First-principles data

## B2 C1 Sc1 (Pbam, #55)
r2SCAN results
unit cell volume (16 atoms): 148.8 Å³

## LaBr3 (lanthanum bromide) (Cmcm, #63)
rev-vdW-DF2 results
unit cell volume: 495.0 Å³
number of formula units Z: 4